AgRhF6 (space group P42/mcm) | r2SCAN+rVV10 (remark: the magnetic order is undecided) | M_tot: 2.0 μB per formula unit